Simulation summary

Task: estimate the r2SCAN result for KNaCrO₄ in P3m1, No. 156.
Answer: unit cell volume (14 atoms) 210.8 Å³

Q: What does r2SCAN+D4 give for hambergite (Be₂(BO₃)(OH))?
A: The conventional cell volume (64 atoms) is 517.1 Å³.

Task: estimate the PET-MAD (a learned potential that was trained on r2SCAN), at its own relaxed structure and not DFT's result for Nb2C in Pnma.
Answer: unit-cell volume (12 atoms) 169.4 Å³

Q: What does SevenNet-l3i5 (machine-learned potential) give for 1T-NiTe2 in P-3m1?
A: The unit cell volume is 69.26 Å³, the number of formula units Z is 1 and the volume per atom is 23.09 Å³.

Q: What does r2SCAN give for Fe₅CoPd₃Pt in Pmm2, No. 25?
A: The unit cell volume (Z = 1) is 133.6 Å³.

Task: estimate the rSCAN result for CsLiHgS2 in I-4m2.
Answer: conventional cell volume 261.1 Å³ and number of atoms in the cell 10

Task: estimate the MACE-MPA-0 (machine-learned potential) result for HfNb₂CN₂ in P3m1, No. 156.
Answer: unit cell volume (Z = 1) 67.96 Å³

Task: estimate the LDA result for lead sulfide in I4/mmm, No. 139.
Answer: volume of the unit cell 98.06 Å³, number of formula units Z 2 and volume per atom 24.52 Å³